We ran PBE on MgHg3S3Se in Pm and found that its cell volume is 215.0 Å³ and its number of atoms in the cell is 8. We ran r²SCAN+U+rVV10 on NaNi2ScO6 in C2/m and found that its unit cell volume (20 atoms) is 240.8 Å³ and its volume per atom is 12.04 Å³. We ran r2SCAN on cubic cesium lead fluoride and found that its cell volume is 112.9 Å³ and its number of formula units Z is 1. When silica in P21 is calculated with SCAN+rVV10, the unit cell volume is 172.3 Å³ and the number of atoms in the cell is 12. When CoPdZrSi2 in F222 is calculated with PET-OMat-S (machine-learned potential), the cell volume is 296.0 Å³ and the number of atoms in the cell is 20. We ran PET-MAD-S 1.6 (machine-learned potential) on Mo4Al3SiGe4 in Imm2 and found that its conventional cell volume is 351.8 Å³, its number of formula units Z is 2 and its volume per atom is 14.66 Å³. When HfZr3S6Se2 in P3m1 is calculated with r²SCAN+rVV10, the conventional cell volume is 283.9 Å³ and the number of formula units Z is 1. We ran r2SCAN on NbCoCuAl in F-43m and found that its cell volume V (Z = 4) is 214.7 Å³.